Q: What does DFT (r2SCAN) give for kagome SnFe (P6/mmm, hexagonal)?
A: The magnetisation μ0M in r2SCAN is 0.77 T, the self-consistent anisotropy field in r2SCAN is -2.0 T, the self-consistent bound on the energy product in r2SCAN is 0 kJ/m³ and the self-consistent magnetic hardness κ in r2SCAN is 0.00.